Simulation summary

## Hg2GaTe3I (Pmn2_1), temperature: 300
Boltzmann equation in r²SCAN+rVV10 results
average κ_lat (r2SCAN+vdW, 300 K): 0.58 W/m-K
lattice contribution to the thermal conductivity along the least conducting axis at 300 K, calculated by solving the BTE with the r²SCAN functional: 0.50 W/m-K
max-to-min anisotropy ratio of the phonon thermal conductivity at 300 K from r²SCAN BTE calculations: 1.27
⟨Γ/ω⟩ (phonon BTE, r2SCAN, 300 K): 3.39 %
wave-like tunneling fraction of the lattice thermal conductivity at 300 K from the Boltzmann transport equation with r2SCAN: 10.51 %

## LiY3Si2O8F2 (C2/c), holes
HSE06 + SOC results
remark: The holes are so heavy that they may hop rather than move in bands, which the calculation assumes
peak τ-scaled power factor σS²/τ at 300 K: 8.4 ×10¹⁰ W/(m K² s)

## MgHf4InN2 (P-6m2)
r²SCAN results
real part of the dielectric function at 633 nm: 1.8
ε″(633 nm): 17

## amorphous GeS2
r²SCAN+rVV10 results
remark: a learned potential made the glass
harmonic heat capacity at 100 K: 0.273 J g⁻¹ K⁻¹
harmonic heat capacity at 150 K: 0.363 J g⁻¹ K⁻¹
harmonic heat capacity at 200 K: 0.421 J g⁻¹ K⁻¹
harmonic heat capacity at 250 K: 0.458 J g⁻¹ K⁻¹
harmonic heat capacity at 300 K: 0.481 J g⁻¹ K⁻¹
harmonic heat capacity at 400 K: 0.508 J g⁻¹ K⁻¹

## MoSiGe (P3_212)
MACE-MPA-0 (machine-learned potential) results
E_f: -0.27 eV per atom

## TlCuNpS3 (Cmcm)
r²SCAN shifted to the HSE06 gap results
calculated absorption onset relative to the band gap: 0.35 eV
lowest photon energy with direct absorption coefficient α_dir ≥ 10 μm⁻¹: 2.31 eV
absorption coefficient at 589 nm from direct transitions: 2.4 per μm
ideal PCE at 0.5 μm absorber thickness (direct transitions only): 17.7 %

## 1L-GaS/1L-WTe2
r²SCAN+rVV10 with HSE06 band edges results
ΔEc (GaS relative to WTe2): 0.0563 eV

## Ba5In4Te4S7 (Imm2)
r²SCAN+rVV10 results
compression modulus: 37 GPa

## ZrV (P4/nmm)
r²SCAN + SOC results
magnetic anisotropy energy density: -0.84 MJ/m³
E_MAE: -0.20 meV per magnetic atom

## NaCaNbO4 (Cmcm)
r²SCAN results
principal EFG component Vzz at the Na site: -2.00 ×10²¹ V/m²
EFG asymmetry parameter η at the Na site: 0.48
magnitude of CQ(Na): 5.04 MHz
maximum sodium nuclear quadrupole resonance (NQR) frequency: 2.61 MHz
principal EFG component Vzz at the Ca site: 1.81 ×10²¹ V/m²
EFG asymmetry parameter η at the Ca site: 0.94

## Pb2Ga2S5 (Pbca)
r²SCAN results
E_f: -0.78 eV per atom

## rock-salt ThGe
r²SCAN results
ratio of the two largest principal plasma energies (smaller/larger): 1
integrated solar absorptance A_sol of an optically flat surface: 52 %
visible light transmittance of a film 10 nm thick: 33 %
Q_LSP (−ε′/ε″) at 633 nm: 0.00
R(633 nm): 42 %
polarised reflectance contrast ΔR at 633 nm: 0 points